{"formula": "C6H6AgClN4O4", "sg": "#2", "case": "hole-type charge carriers", "xc": "HSE06 + spin-orbit coupling", "highest power factor over relaxation time (300 K) [×10¹⁰ W/(m K² s)]": 12, "highest power factor over relaxation time (600 K) [×10¹⁰ W/(m K² s)]": 17, "highest power factor over relaxation time (900 K) [×10¹⁰ W/(m K² s)]": 17}
{"formula": "Ba2GeO4", "sg": "#14", "case": "mobile electrons", "xc": "r²SCAN + spin-orbit coupling", "highest power factor over relaxation time (300 K) [×10¹⁰ W/(m K² s)]": 2.6, "highest power factor over relaxation time (600 K) [×10¹⁰ W/(m K² s)]": 7.2, "highest power factor over relaxation time (900 K) [×10¹⁰ W/(m K² s)]": 13}
{"formula": "ScAlCO", "sg": "#166", "case": "hole-type charge carriers", "xc": "r²SCAN + spin-orbit coupling", "remark": "The undoped crystal's own electrons and holes change the coefficient by 10 μV/K or more up to 10¹⁸ per cm³ at 600 K and up to 10¹⁹ at 900 K, and the second set's often at heavier doping and lower temperature too. Those values hang on the gap, and on giving electrons and holes the same relaxation time. r2SCAN usually makes a gap too narrow. HSE06 gives these bands a gap of 1.18 eV", "highest power factor over relaxation time (300 K) [×10¹⁰ W/(m K² s)]": 12, "highest power factor over relaxation time (600 K) [×10¹⁰ W/(m K² s)]": 23, "highest power factor over relaxation time (900 K) [×10¹⁰ W/(m K² s)]": 32}
{"formula": "Zn3Te2Se", "sg": "#9", "case": "hole-type charge carriers", "xc": "r²SCAN + spin-orbit coupling", "highest power factor over relaxation time (300 K) [×10¹⁰ W/(m K² s)]": 5.9, "highest power factor over relaxation time (600 K) [×10¹⁰ W/(m K² s)]": 17, "highest power factor over relaxation time (900 K) [×10¹⁰ W/(m K² s)]": 31}
{"formula": "TlBa2SbO6", "sg": "#225", "case": "mobile electrons", "xc": "r²SCAN + spin-orbit coupling", "remark": "The undoped crystal's own electrons and holes change the coefficient by 10 μV/K or more up to 10¹⁹ per cm³ at 600 K and up to 10¹⁹ at 900 K, and the second set's often at heavier doping and lower temperature too. Those values hang on the gap, and on giving electrons and holes the same relaxation time. r2SCAN usually makes a gap too narrow. HSE06 gives these bands a gap of 1.10 eV", "highest power factor over relaxation time (300 K) [×10¹⁰ W/(m K² s)]": 1.3, "highest power factor over relaxation time (600 K) [×10¹⁰ W/(m K² s)]": 3.5, "highest power factor over relaxation time (900 K) [×10¹⁰ W/(m K² s)]": 6.2}
{"formula": "ZnP4", "sg": "#92", "case": "hole-type charge carriers", "xc": "r²SCAN + spin-orbit coupling", "remark": "The undoped crystal's own electrons and holes change the coefficient by 10 μV/K or more up to 10¹⁸ per cm³ at 900 K, and the second set's often at heavier doping and lower temperature too. Those values hang on the gap, and on giving electrons and holes the same relaxation time. r2SCAN usually makes a gap too narrow. HSE06 gives these bands a gap of 1.55 eV", "highest power factor over relaxation time (300 K) [×10¹⁰ W/(m K² s)]": 32, "highest power factor over relaxation time (600 K) [×10¹⁰ W/(m K² s)]": 57, "highest power factor over relaxation time (900 K) [×10¹⁰ W/(m K² s)]": 72}
{"formula": "Y2ZnTiO6", "sg": "#14", "case": "hole-type charge carriers", "xc": "r²SCAN + spin-orbit coupling", "highest power factor over relaxation time (300 K) [×10¹⁰ W/(m K² s)]": 33, "highest power factor over relaxation time (600 K) [×10¹⁰ W/(m K² s)]": 41, "highest power factor over relaxation time (900 K) [×10¹⁰ W/(m K² s)]": 43}
{"formula": "BiGaTeO6", "sg": "#149", "case": "mobile electrons", "xc": "r²SCAN + spin-orbit coupling", "highest power factor over relaxation time (with a coefficient of at least 100 microvolt per K, 300 K) [×10¹⁰ W/(m K² s)]": 5.0}
{"formula": "BaB2S4", "sg": "#9", "case": "hole-type charge carriers", "xc": "r²SCAN + spin-orbit coupling", "highest power factor over relaxation time (300 K) [×10¹⁰ W/(m K² s)]": 15, "highest power factor over relaxation time (600 K) [×10¹⁰ W/(m K² s)]": 20, "highest power factor over relaxation time (900 K) [×10¹⁰ W/(m K² s)]": 20}
{"formula": "Ge2SeS3", "sg": "#8", "case": "mobile electrons", "xc": "r²SCAN + spin-orbit coupling", "highest power factor over relaxation time (300 K) [×10¹⁰ W/(m K² s)]": 3.2, "highest power factor over relaxation time (600 K) [×10¹⁰ W/(m K² s)]": 11, "highest power factor over relaxation time (900 K) [×10¹⁰ W/(m K² s)]": 22}
{"formula": "DyCdGa", "sg": "P-62m", "case": "electrons", "xc": "HSE06", "highest power factor over relaxation time (300 K) [×10¹⁰ W/(m K² s)]": 1.0, "highest power factor over relaxation time (600 K) [×10¹⁰ W/(m K² s)]": 5.0, "highest power factor over relaxation time (900 K) [×10¹⁰ W/(m K² s)]": 10}
{"formula": "In2GeS", "sg": "#122", "case": "hole-type charge carriers", "xc": "HSE06 + spin-orbit coupling", "highest power factor over relaxation time (300 K) [×10¹⁰ W/(m K² s)]": 25, "highest power factor over relaxation time (600 K) [×10¹⁰ W/(m K² s)]": 57, "highest power factor over relaxation time (900 K) [×10¹⁰ W/(m K² s)]": 77}
{"formula": "Sc2O2Se", "sg": "#194", "case": "mobile electrons", "xc": "r²SCAN + spin-orbit coupling", "highest power factor over relaxation time (300 K) [×10¹⁰ W/(m K² s)]": 7.7, "highest power factor over relaxation time (600 K) [×10¹⁰ W/(m K² s)]": 20, "highest power factor over relaxation time (900 K) [×10¹⁰ W/(m K² s)]": 34}
{"formula": "LiB13C2", "sg": "#74", "case": "mobile electrons", "xc": "HSE06 + spin-orbit coupling", "highest power factor over relaxation time (300 K) [×10¹⁰ W/(m K² s)]": 10, "highest power factor over relaxation time (600 K) [×10¹⁰ W/(m K² s)]": 31, "highest power factor over relaxation time (900 K) [×10¹⁰ W/(m K² s)]": 54}
{"formula": "AgPtAsS2", "sg": "#36", "case": "mobile electrons", "xc": "r²SCAN + spin-orbit coupling", "remark": "The undoped crystal's own electrons and holes change the coefficient by 10 μV/K or more up to 10¹⁸ per cm³ at 300 K, up to 10¹⁹ at 600 K and up to 10²⁰ at 900 K, and the second set's often at heavier doping and lower temperature too. Those values hang on the gap, and on giving electrons and holes the same relaxation time. r2SCAN usually makes a gap too narrow. HSE06 gives these bands a gap of 0.69 eV", "highest power factor over relaxation time (with a coefficient of at least 100 microvolt per K, 300 K) [×10¹⁰ W/(m K² s)]": 11}
{"formula": "Ba3Sc4O9", "sg": "#148", "case": "hole-type charge carriers", "xc": "HSE06 + spin-orbit coupling", "highest power factor over relaxation time (300 K) [×10¹⁰ W/(m K² s)]": 12, "highest power factor over relaxation time (600 K) [×10¹⁰ W/(m K² s)]": 28, "highest power factor over relaxation time (900 K) [×10¹⁰ W/(m K² s)]": 36}